Computed values

* CoPt2RuSi4 (space group Pm): SevenNet-0 (machine-learned potential) volume of the conventional unit cell (Z = 1) 111.7 Å³
* Li2AgNbO4 (space group P-6m2): PET-MAD-S 1.6 (machine-learned potential) cell volume (8 atoms) 104.0 Å³, volume per atom 13.01 Å³
* BaSrSc4In2Ga2 (space group Amm2): DFT-r2SCAN cell volume (20 atoms) 563.7 Å³
* AuBiTe2O8 (space group P2): DFT-PBEsol (remark: doubtful: the cell's symmetry or starting geometry may have kept it from a lower structure) volume of the unit cell 181.0 Å³, number of formula units Z 1, volume per atom 15.09 Å³